Calculated properties

beta-Si₃N₄, Si_N–B_Si pair by PBE0 (remark: B_Si–Si_N(0) can rearrange into a lower defect; B_Si–Si_N(-2) can rearrange into a lower defect; B_Si–Si_N can rearrange into a lower defect) => ε(0/2-) − Ev 4.37 eV
BiScO₄ (space group Cmmm), Mg_Sc by DD-RSH-CAM (remark: further charges may be stable) => ε(0/-) − Ev 1.68 eV, Ec − ε(0/-) 0.98 eV